Calculated properties

formula & symmetry & system & method & result \\
\hline
zinc-blende GaP & F-43m & Si on Ga's site next to interstitial H & r²SCAN & metastable transition level above valence band (+2/+1) 0.78 eV; metastable transition level above valence band (+1/0) -0.16 eV \\
zircon-type ZrSiO4 & - & defect pair of H at an interstitial site and Y at the Zr position & r²SCAN & metastable transition level above valence band (0/-1) 5.25 eV; metastable transition level above valence band (-1/-2) 3.14 eV \\
zircon-type HfSiO4 & - & defect pair of Al at the Si position and Al at the Si position & r²SCAN & metastable transition level above valence band (0/-1) 0.09 eV; metastable transition level above valence band (-1/-2) 0.48 eV \\
zinc-blende InP & - & defect pair of H at an interstitial site and Se at the P position & HSE06 & metastable transition level above valence band (+2/+1) 1.20 eV; metastable transition level below conduction band (+2/+1) 0.15 eV; metastable transition level above valence band (+1/0) 0.45 eV; metastable transition level below conduction band (+1/0) 0.90 eV \\